DFT results

| crystal | symmetry | theory | electrical conductivity per relaxation time σ/τ of the undoped material at 300 K [×10¹⁸ per Ω m s] | electrical conductivity per relaxation time σ/τ of the undoped material at 600 K [×10¹⁸ per Ω m s] | electrical conductivity per relaxation time σ/τ of the undoped material at 900 K [×10¹⁸ per Ω m s] |
|---|---|---|---|---|---|
| Ca2MgBi2 intermetallic | Cmc2_1, No. 36 | HSE06+SOC | 0.019 | 0.35 | 1.2 |